crystal & space group & theory & remark & result \\
\hline
BaCa3O4 & Cmmm & SCAN+rVV10 & - & unit cell volume 249.7 Å³; number of formula units Z 2 \\
Tl$_2$NiCoCl$_6$ & No. 26 & r²SCAN+U+rVV10 & - & unit cell volume 472.0 Å³; number of formula units Z 2 \\
SnSiO$_4$ & No. 31 & MACE-MPA-0 (machine-learned potential) & - & unit cell volume 122.7 Å³; number of formula units Z 2 \\
ZnAlBO4 & I-4 & vdW-DF3-opt1 & - & unit cell volume (14 atoms) 142.4 Å³ \\
AgAt & F-43m & r²SCAN+rVV10 & - & unit cell volume (8 atoms) 300.3 Å³; volume per atom 37.54 Å³ \\
GeSiO4 & Pmn21 & r²SCAN & - & unit cell volume 103.2 Å³; number of atoms in the cell 12 \\
TiNb$_2$Co$_4$Ag & No. 12 & PET-OMat-S (machine-learned potential) & - & unit cell volume (16 atoms) 222.5 Å³ \\
KBaSb & P63/mmc & MN15 & - & unit cell volume 238.1 Å³; number of formula units Z 2 \\
CuNiSn2 & P-3m1 & PBEsol & - & unit cell volume 70.48 Å³; number of formula units Z 1 \\
Ti$_3$PtAl$_4$ & No. 6 & PBE & - & unit cell volume (8 atoms) 126.9 Å³; volume per atom 15.86 Å³ \\
Ag4CuNiSn2 & Pm & PET-OMat-S (machine-learned potential) & - & unit cell volume 140.9 Å³; number of atoms in the cell 8 \\
La2MnFeO6 & P-1 & r²SCAN+U & - & unit cell volume (Z = 2) 244.6 Å³ \\
AlTaTe$_4$ & No. 10 & PBE+D3(BJ) & - & unit cell volume (6 atoms) 162.5 Å³; volume per atom 27.08 Å³ \\
C$_{16}$N$_8$H$_{48}$Br$_3$Cl & No. 1 & PBEsol & - & unit cell volume 681.0 Å³; number of formula units Z 1; volume per atom 8.961 Å³ \\
Gd$_{16}$Ga$_8$O$_{35}$ & No. 1 & r²SCAN & - & unit cell volume (59 atoms) 872.6 Å³ \\
ScCo$_2$Ga & No. 63 & MACE-MPA-0 (machine-learned potential) & doubtful: it relaxed to a cell whose proportions differ from the given one's by over 8% & unit cell volume 226.5 Å³; number of atoms in the cell 16 \\